Compound, Space group, System, Functional, Remark, Result, measured
"ErMg(110) (Pm3̄m)/copper zinc germanium sulfide (110) (I4̄2m), coincidence cell 2", -, -, r2SCAN+rVV10, -, shortest interatomic distance across the interface 2.39 Å; interface dipole Δ -1.19 eV, -
BIBO (bismuth triborate), -, -, vdW-DF-cx, -, rigidity modulus μ of the isotropic aggregate 32.1 GPa; tensile modulus (isotropic) 77.7 GPa; ν_iso 0.211; elastic modulus C11 226 GPa; elastic modulus C12 59.8 GPa; elastic modulus C13 66.5 GPa, -
Co₄NiPt₄Cu, "Cm, #8", at 3 GPa, HSE06, -, "near-Fermi-level density of states (DOS, window half-width ≈ 0.2 eV) 0.339 states/eV per atom; spin polarization P close to the Fermi level -21.20 %; maximum atom-resolved spin moment 2.297 μ_B", -
SnGeSi₂O₈, "Cmmm, #65", -, LDA, -, electron band mass 0.34 m_e, -
Cu₃Au₆Ga₂, "P1̄, #2", -, r2SCAN, -, 3d-projected local density of states at the Fermi level per eV per copper atom 0.091; 5d-projected local density of states at the Fermi level per eV per gold atom 0.083; 4s-projected local density of states at the Fermi level per eV per gallium atom 0.12; 4p-projected local density of states at the Fermi level per eV per gallium atom 0.38, -
ordered Sn₀.₅Ge₀.₅, "P4/nmm, #129", -, PBEsol, -, average volume per atom 22.3 A^3/atom, -
UO₂(H₂AsO₄)₂·H₂O, "C2/c, #15", -, HSE06, -, computed band gap E_g 4.82 eV, -
Zr₃Mn₃Ge₂Si, "P6̄2m, #189", -, r2SCAN+SOC, -, magnetocrystalline anisotropy constant -0.36 MJ/m³; magnetocrystalline anisotropy (MCA) -0.11 meV per magnetic atom; spin magnetization 0.63 T, -
MnInF3, Ama2, -, r2SCAN+U, -, average QTAIM atomic volume of Mn 12.2 Å3; average QTAIM atomic volume of In 30.7 Å3; average QTAIM atomic volume of F 16.5 Å3, -
ScTi₅Ru₆, "Immm, #71", -, r2SCAN, -, average interband ε₂ between 800 and 2500 nm 13, -
NaTlP₂O₆, "C2/c, #15", -, r2SCAN, -, E_hull 56 meV per atom; cohesive energy 4.84 eV per atom; ρ 4.29 g/cm³; DFT+SOC formation energy -2.122 eV per atom, -
ferric oxide (Fe₂O₃), "C2/m, #12", -, r2SCAN+U, -, ρ 4.78 g/cm³; energy above the convex hull of competing phases 45 meV per atom, Fe2O3 (R-3c): density 5.3 g/cm³ (native mineral)
Sr₃Al₂As₄, "C2/c, #15", "C substituting for As, site 8f at 0.16 0.08 0.57", r2SCAN+rVV10 with HSE06 band edges, further charges may be stable, number of singly occupied orbitals in the 0 charge state 1; number of singly occupied orbitals in the -1 charge state 0.00, -
EuMnOsP₂, "I4̄m2, #119", -, r2SCAN, -, nearest-neighbour bond length d(Mn–P) 2.35 Å; nearest-neighbour bond length d(Os–P) 2.35 Å; nearest-neighbour bond length d(Eu–P) 3.15 Å, -
HfRh₂Pd, "P4/mmm, #123", -, r2SCAN, -, formation energy from the elements -0.78 eV per atom, -
αII-vanadyl phosphate(0 0 1) surface, -, terminated by O over V, r2SCAN+rVV10, -, cleavage energy E_cl 37.5 meV/Å²; azimuthally averaged tensile surface stress 0.6 N/m, -
Mg₃ScTe₄, "Cmmm, #65", -, PBEsol, -, average volume per atom 25.7 A^3/atom, -
ordered Ga₀.₇₅Al₀.₂₅P, "I4̄2m, #121", "Cr substituting for Ga, site 2a at 0 0 0", HSE06, -, (+/0) CTL above the VBM 0.38 eV; donor ionization energy (+/0) 1.91 eV; acceptor ionization energy (0/−) 1.14 eV; (0/−) CTL below the CBM 1.15 eV; (−/2−) CTL above the VBM 2.15 eV; (−/2−) CTL below the CBM 0.14 eV, -
SrMgF4, P21, on the r2SCAN structure, HSE06 with spin-orbit coupling, -, computed band gap E_g 9.09 eV, -
C₁₂H₂₄Br₂N₆S₃Zn, "R3, #146", -, r2SCAN+rVV10, -, stiffness coefficient c15 0.4 GPa, -
Sr₂YSbO₆, "P2₁/c, #14", Sr vacancy, r2SCAN with HSE06 band edges, -, number of singly occupied orbitals in the +4 charge state 0.00; number of singly occupied orbitals in the +1 charge state 1; number of singly occupied orbitals in the 0 charge state 0.00; number of singly occupied orbitals in the -1 charge state 1; number of singly occupied orbitals in the -2 charge state 0.00, -
Mg6Zn5In, P2/m, -, r2SCAN, -, stiffness coefficient c44 35.4 GPa; stiffness coefficient c55 9.4 GPa; stiffness coefficient c66 35.7 GPa; stiffness coefficient c15 -2.1 GPa; stiffness coefficient c25 0.9 GPa; stiffness coefficient c35 0.0 GPa, -
Sr3Ga2O6, P21/c, (001) surface, r2SCAN, -, surface energy γ 0.82 J/m^2, -
MgRhSi₂, "Cmcm, #63", -, r2SCAN, -, principal component of the electric field gradient at the magnesium site 2.56 ×10²¹ V/m²; quadrupole asymmetry parameter for magnesium 0.97; magnitude of C_Q(Mg) 12.3 MHz; highest nuclear quadrupole resonance frequency of magnesium 3.27 MHz; principal component of the electric field gradient at the rhodium site -3.88 ×10²¹ V/m²; quadrupole asymmetry parameter for rhodium 0.12, -